DFT results

| Crystal | Symmetry | System | Method | Remark | Result | observed |
|---|---|---|---|---|---|---|
| Ti3V2N4(001) surface | C2/m | slab thickness = 18.6 Å | GGA-PBEsol | - | electron work function 3.81 eV | - |
| Pd8Sn | I4/mmm | - | r²SCAN | - | N(EF) 0.98 per eV per atom | - |
| K4P4O8N4H4·4H2O | P21/c | - | r²SCAN | - | energy above hull (E_hull) 65 meV per atom; cohesive energy (E_coh) 4.20 eV per atom; D_calc 2.13 g cm⁻³ | - |
| Rb2NpO2F4 | C2/m | - | r2SCAN+U | - | ΔEf -3.18 eV per atom | - |
| Mg2GeS4 | Fd-3m | - | HSEsol | - | computed direct gap Eg,dir 1.286 eV; harmonic mean of the directional hole effective masses 0.451 m_0 | - |
| Na3As | P63/mmc | - | HSE06+SOC | - | intrinsic σ/τ at 600 K 0.0085 ×10¹⁸ per Ω m s; intrinsic σ/τ at 900 K 0.14 ×10¹⁸ per Ω m s | - |
| Si | - | C_Si-P_Si | r²SCAN | - | ΔE relative to the closest pair (lowest found, q = +1, d = 3.85 Å) -0.66 eV; ΔE relative to the closest pair (lowest found, q = +1, d = 4.52 Å) -0.74 eV; ΔE relative to the closest pair (lowest found, q = +1, d = 5.45 Å) -0.71 eV | - |
| Mg2PbSiAs4 | I-4 | - | r2SCAN+rVV10 | - | phonon thermal conductivity κph in the direction where it is highest, from the Boltzmann equation with r2SCAN at 300 K 8.76 W/(m·K); isotope effect P = κ_pure/κ_nat − 1 on the lattice thermal conductivity at 300 K in vdW-corrected r2SCAN 0.72 % | - |
| alpha-PbF2 | Pnma | electrons | r2SCAN+SOC | - | maximum S²σ/τ at 300 K for abs(S) ≥ 100 μV/K 15 ×10¹⁰ W/(m K² s) | - |
| rhombohedral LaGaO3 | R-3c | Ga vacancy | r2SCAN with HSE06 band edges | further charges may be stable | unpaired-electron count n_unp at a net charge of +2 1; unpaired-electron count n_unp at a net charge of +1 0.00; unpaired-electron count n_unp at a net charge of -2 1; unpaired-electron count n_unp at a net charge of -3 0.00 | - |
| Ba4Au5Ge3 | Cm | - | r²SCAN | - | average Bader volume of Ba 26.6 Å³; average Bader volume of Au 29.5 Å³; average Bader volume of Ge 25.0 Å³ | - |
| BaCaPF | P4/nmm | - | BEEF-vdW | - | elastic stiffness c33 43.01 GPa; elastic stiffness c44 6.93 GPa; ν (Hill average) 0.328; longitudinal wave velocity of the polycrystalline aggregate 3.808 km s⁻¹; speed of sound (shear waves, polycrystal) 1.926 km s⁻¹; elastic Debye temperature θD 215.3 K | - |
| KYP2S7 | P21/c | - | r²SCAN | - | computed lowest direct bandgap 3.06 eV | - |
| Ir(110)/YCuS2(001) | - | - | r2SCAN+rVV10 | this method failed a lab check: work of separation | work of separation per unit area 1.96 J m-2 | - |
| Zn2SnSiP4 | I-4 | - | r²SCAN | - | bulk elastic modulus 82 GPa | - |
| B1 AlN | - | - | AFQMC on cohesion (with the RPA's size correction) | - | auxiliary-field QMC cohesive energy E_coh 5.66 eV per atom; ratio of the correlation contribution to the total cohesive energy 38 % | AlN (P63mc): cohesive energy = 1113 kJ/mol, or 5.768 eV per atom (heats of formation) |